Simulation summary

PET-OMAD-S (machine-learned potential) gives orthorhombic Au1 Pt8 (Immm) a volume of the unit cell of 273.6 Å³ and a number of formula units Z of 2. BLYP gives orthorhombic Ge1 Hf1 Si1 V1 (Pmm2) a conventional cell volume (8 atoms) of 138.5 Å³. PBE+D3(BJ) gives tetragonal silicon disulfide a unit cell volume (12 atoms) of 254.7 Å³. PBE gives B2 LaMg (Pm-3m) a unit cell volume (2 atoms) of 62.44 Å³. B3LYP predicts that hexagonal chromium diarsenide (P6_3/mmc) has a volume of the unit cell (6 atoms) of 105.7 Å³. HSE06 gives tetragonal Cs4 Cu1 O2 Rb1 Te1 (P4/mmm) a conventional cell volume (Z = 1) of 333.5 Å³. r2SCAN predicts that trigonal Al1 Cs2 H6 Li1 (P-3m1) has a unit cell volume of 162.5 Å³ and a number of atoms in the cell of 10. r2SCAN gives monoclinic Al2 Pd2 Sc1 (C2/m) a unit cell volume of 168.1 Å³ and a number of formula units Z of 2. revPBE0 predicts that C5Si3 (Cm) has a unit cell volume of 146.7 Å³ and a number of formula units Z of 2. r2SCAN predicts that monoclinic Mg2 Nb2 O8 V1 (C2/c) has a conventional cell volume (52 atoms) of 576.7 Å³ and a volume per atom of 11.09 Å³. LAK gives anatase titanium dioxide a cell volume V (Z = 4) of 140.8 Å³ and a volume per atom of 11.73 Å³. r2SCAN+rVV10 gives triclinic C17H20AlNS (P-1) a unit cell volume of 768.8 Å³ and a number of atoms in the cell of 80. HSE06 predicts that monoclinic Te4 Tl4 Zr1 (C2/m) has a unit cell volume (18 atoms) of 639.8 Å³. r2SCAN+rVV10 predicts that pyrite-type rhodium ditelluride has a volume of the unit cell of 270.8 Å³ and a number of atoms in the cell of 12. r2SCAN+D3(BJ) gives monoclinic Bi4 Br1 I3 Se4 (Cm) a cell volume V of 843.7 Å³ and a number of formula units Z of 2. r2SCAN gives CmSbO4 (P21/c) a unit cell volume (24 atoms) of 317.0 Å³ and a volume per atom of 13.21 Å³.